{"compound": "C6H18N8O6S2", "space_group": "P-1, triclinic", "system": "-2.4% biaxial strain in the (001) plane", "method": "r²SCAN+D3(BJ)", "calculated min. direct gap [eV]": 3.275}